Pd4Cu3Ge2 [C2/m, no. 12] / r2SCAN / states at the Fermi level: 0.28 per eV per atom
CaPt5Sb [R-3, no. 148] / r2SCAN / states at Fermi level with spin-orbit coupling: 0.70 per eV per atom
aluminium orthoborate (AlBO3) [P-3m1, no. 164] / r2SCAN / formation energy: -2.69 eV per atom
Li2PaPuCl8 [P-1, no. 2] / r2SCAN+U / magnetisation: 0.23 T / spin polarisation at Fermi level: 100 %
Tl2SrNpSe4 [P2/m] / r2SCAN+rVV10 / nearest neighbours (Np–Se): 2.79 Å / nearest neighbours (Sr–Se): 3.06 Å / nearest neighbours (Tl–Se): 3.21 Å
Y3Cu [Immm, no. 71] / r2SCAN / interband ε2 (3 eV): 9.8 / interband ε2 (5 eV): 5.5
NbNi [P4/mmm, no. 123] / PBEsol / volume: 13.8 Å³ per atom
CrSi4O10 [P-1, no. 2] / r2SCAN+U / magnetic moment: 0.13 μB per atom
TiVB4 [P6/mmm, no. 191] / r2SCAN / permittivity at 633 nm (ε1): 1.5 / permittivity at 633 nm (ε2): 18
MgZn2WN4 [I-42m], at 600 K / r2SCAN / median free path (heat carriers): 92 nm / median speed (heat carriers): 3.2 km/s / median lifetime (heat carriers): 26 ps
C15H15F3O [P21, no. 4] / r2SCAN+rVV10 / electron effective mass: 3.00 electron masses
Na2BrF8 [C2/m, no. 12] / r2SCAN / energy above hull: 35 meV/atom / cohesive energy: 2.55 eV/atom / density: 3.00 g/cm³
CdGaPS [R3m] / HSE06+D3 / calculated band gap: 2.33 eV
MgRhSn [P4/nmm] / r2SCAN / volume: 19.5 Å³ per atom
Ti2AlC MAX phase, point defect Ir_Al, 1 in 8 / HSEsol / density of states within about 0.4 eV of the Fermi level: 0.373 states/eV per atom
Ga2TeSe2 [Cc, no. 9] / r2SCAN+rVV10 and r2SCAN / strongest Raman line: 139 cm-1 / strongest Raman line percent of area: 54 / strongest Raman line efficiency: 4700 ×10⁻⁹ per cm per sr / total Raman efficiency: 8700 ×10⁻⁹ per cm per sr / mean electronic permittivity: 7.40